DFT results

1. Fe2CoPt5 (P4/mmm): PET-OMat-S (machine-learned potential) unit cell volume 114.6 Å³, number of formula units Z 1, volume per atom 14.33 Å³
2. monoclinic ScGaAl2O6 (Cm, monoclinic): PBEsol unit-cell volume (Z = 2) 213.3 Å³
3. monoclinic Al2SiO2N2 (P2/m, monoclinic): r2SCAN volume of the conventional unit cell (Z = 2) 158.9 Å³, volume per atom 11.35 Å³
4. CdHgSSe (R3m): LDA unit cell volume (hexagonal axes) 310.8 Å³, number of formula units Z 3, volume per atom 25.90 Å³
5. trirutile zinc tantalate: r2SCAN unit cell volume 206.5 Å³, number of atoms in the cell 18, volume per atom 11.47 Å³
6. cubic Hf2MnIr (Fm-3m, cubic): r2SCAN-L cell volume 264.6 Å³, number of formula units Z 4, volume per atom 16.53 Å³
7. hexagonal Ca2HfIr3 (P63/mmc, hexagonal): PET-OMat-S (machine-learned potential) volume of the conventional unit cell 234.7 Å³, number of formula units Z 2
8. CsCl-type MgPd (Pm-3m): optB86b-vdW cell volume V 31.45 Å³, number of formula units Z 1, volume per atom 15.73 Å³
9. monoclinic ScGa2Br5 (C2/c, monoclinic): r2SCAN+rVV10 cell volume (Z = 4) 920.0 Å³
10. BaSn3 (P63/mmc): r2SCAN cell volume V (8 atoms) 260.2 Å³, volume per atom 32.53 Å³
11. tetragonal MgLu2O4 (I4/mmm, tetragonal): PBEsol unit cell volume 159.9 Å³, number of formula units Z 2
12. trigonal Sn2ReMoS8 (P3m1, trigonal): rVV10 volume of the unit cell (12 atoms) 249.9 Å³
13. rhombohedral LiMnCrCl6 (R3, rhombohedral): r2SCAN unit-cell volume (hexagonal axes, Z = 3) 578.6 Å³
14. rhombohedral SnZn4Se4Te (R3m, rhombohedral): rVV10 unit cell volume (hexagonal axes, Z = 3) 811.9 Å³, volume per atom 27.06 Å³
15. beta-LaSc3(BO3)4 (R32): r2SCAN unit cell volume (hexagonal axes) 667.8 Å³, number of formula units Z 3
16. trigonal InZrN (P3m1, trigonal): r2SCAN volume of the conventional unit cell 201.1 Å³, number of atoms in the cell 12, volume per atom 16.76 Å³
17. orthorhombic Pb2ZnTe3 (Immm, orthorhombic): PBEsol unit cell volume 356.8 Å³, number of formula units Z 2
18. tetragonal Fe4IrRhSi2 (P-4m2, tetragonal): PBEsol unit cell volume 94.60 Å³, number of atoms in the cell 8
19. orthorhombic LiTaTeO6 (Imma, orthorhombic): MACE-MPA-0 (machine-learned potential) cell volume 554.0 Å³, number of formula units Z 4
20. trigonal ThTiGeO6 (P312, trigonal): HSE06 cell volume 109.5 Å³, number of atoms in the cell 9
21. orthorhombic Y2Zn3Ga5 (Ibam, orthorhombic): r2SCAN conventional cell volume 724.4 Å³, number of formula units Z 4
22. Ga2Se2Te (R-3m): PBE+D3 conventional cell volume (hexagonal axes) 363.8 Å³, number of atoms in the cell 15
23. tetragonal Pd5InSb (P4/mmm, tetragonal): PET-OMAD-S (machine-learned potential) unit cell volume 118.5 Å³, number of formula units Z 1
24. trigonal Cu2Mo2S5 (P312, trigonal): r2SCAN+rVV10 unit-cell volume 921.2 Å³, number of atoms in the cell 54, volume per atom 17.06 Å³
25. tetragonal La2Sc2Sn2O (I4/mmm, tetragonal): r2SCAN conventional cell volume (Z = 2) 342.2 Å³
26. AgAlZrS4 (Imma): r2SCAN unit-cell volume (Z = 4) 578.8 Å³, volume per atom 20.67 Å³
27. geikielite (magnesium metatitanate): PET-OMAD-S+D3(BJ) (machine-learned potential) unit-cell volume (hexagonal axes, 30 atoms) 299.4 Å³
28. trigonal Hf2TaMn3 (P-3m1, trigonal): r2SCAN unit cell volume 90.66 Å³, number of formula units Z 1
29. HfZr5Rh4Cu2 (I4mm): r2SCAN+rVV10 unit cell volume (24 atoms) 414.4 Å³, volume per atom 17.27 Å³
30. cubic cesium hexaiodotellurate (Cs2TeI6) (Fm-3m, cubic): PET-OMat-S (machine-learned potential) unit cell volume (Z = 4) 1772 Å³, volume per atom 49.23 Å³
31. orthorhombic AgSb2Au (Cmmm, orthorhombic): PBE unit cell volume 191.0 Å³, number of formula units Z 2
32. rhombohedral Sc2CuS (R-3m, rhombohedral): r2SCAN cell volume V (hexagonal axes) 219.4 Å³, number of atoms in the cell 12, volume per atom 18.28 Å³